B20 ruthenium monosilicide by DFT-PBE -> unit cell volume (8 atoms) 106.1 Å³
fluorite-type stannic oxide by rev-vdW-DF2 -> unit-cell volume 139.9 Å³, number of atoms in the cell 12
β-germanium(IV) sulfide by PBE+D3 -> unit-cell volume (Z = 16) 1223 Å³
AgAuS₂ in C2/m, #12 by rev-vdW-DF2 -> volume of the conventional unit cell 162.4 Å³, number of atoms in the cell 8
Mn3Co4Ge in P4/mmm by SOGGA -> cell volume 89.28 Å³, number of formula units Z 1
BaRuRhP2 in I-4m2 by DFT-PBEsol -> volume of the unit cell 193.0 Å³, number of atoms in the cell 10
Ga₄SnS₈ in R3m, #160 by HSEsol -> unit cell volume (hexagonal axes, Z = 3) 764.4 Å³
beryllium hydride (BeH₂) in I4̄2d, #122 by DFT-PBEsol -> unit cell volume 90.72 Å³, number of atoms in the cell 12, volume per atom 7.560 Å³
rocksalt tantalum monocarbide by DFT-PBEsol -> cell volume (8 atoms) 87.52 Å³
ordered HgSe₀.₂₅Te₀.₇₅ in R3m, #160 by DFT-PBEsol -> conventional cell volume (hexagonal axes) 796.5 Å³, number of atoms in the cell 24, volume per atom 33.19 Å³
Co3NiSn2 in P21/m by DFT-r2SCAN -> unit cell volume (12 atoms) 166.4 Å³
In3S4 in P-43m by DFT-r2SCAN -> cell volume 194.8 Å³, number of atoms in the cell 7
Sr₃Ag₃Cd₂ in Cmcm, #63 by DFT-r2SCAN -> conventional cell volume 914.6 Å³, number of atoms in the cell 32
marcasite-type ruthenium diantimonide by DFT-PBEsol -> volume of the unit cell 126.0 Å³, number of atoms in the cell 6
HfRu₂P₂ in I4/mmm, #139 by optB88-vdW -> cell volume V 148.8 Å³, number of atoms in the cell 10
1T-titanium(IV) sulfide by r2SCAN+D3(BJ) -> volume of the conventional unit cell 57.03 Å³, number of atoms in the cell 3
Li3Hg in I4/mmm by DFT-r2SCAN -> cell volume (24 atoms) 417.4 Å³, volume per atom 17.39 Å³
ordered Ta₀.₅Nb₀.₅N in P6̄m2, #187 by DFT-PBE -> cell volume 43.91 Å³, number of atoms in the cell 4, volume per atom 10.98 Å³
Gd(SeO4)Cl in C2/m by DFT-r2SCAN -> unit cell volume 461.4 Å³, number of formula units Z 4
Y₃N₂ in R3̄m, #166 by r2SCAN+rVV10 -> unit cell volume (hexagonal axes, 15 atoms) 275.1 Å³
BaNi in Cmcm, #63 by DFT-r2SCAN -> volume of the conventional unit cell 268.1 Å³, number of formula units Z 4
Sc₂OsIr in Fm3̄m, #225 by DFT-r2SCAN -> volume of the unit cell 263.2 Å³, number of formula units Z 4
Au2CuSbSe4 in I-42m by BEEF-vdW -> unit-cell volume 433.7 Å³, number of atoms in the cell 16
cobalt(II) orthosilicate (Co₂SiO₄) in I4̄2d, #122 by r2SCAN+U -> unit-cell volume (28 atoms) 322.6 Å³
CrCu₂ScN in P4/mmm, #123 by rev-vdW-DF2 -> conventional cell volume (Z = 1) 63.07 Å³, volume per atom 12.61 Å³
CaAl in Pm3̄m, #221 by DFT-r2SCAN -> conventional cell volume 51.10 Å³, number of atoms in the cell 2
Fe₄Ni₂Pt in P4/mmm, #123 by DFT-r2SCAN -> unit cell volume 339.9 Å³, number of atoms in the cell 28, volume per atom 12.14 Å³
YHfInAl in P4mm, #99 by DFT-r2SCAN -> cell volume V (Z = 1) 88.10 Å³
YZr₃ in P4/mmm, #123 by DFT-HSE06 -> unit cell volume 102.9 Å³, number of formula units Z 1
calcium tungsten oxide (CaWO₄) in I4₁/a, #88 by PET-OMat-S (machine-learned potential) -> cell volume V 325.6 Å³, number of atoms in the cell 24
titanium mononitride (TiN) in P6̄m2, #187 by DFT-r2SCAN -> conventional cell volume (2 atoms) 19.65 Å³, volume per atom 9.825 Å³
TaMoCN in R3m by DFT-r2SCAN -> volume of the unit cell (hexagonal axes, 12 atoms) 129.9 Å³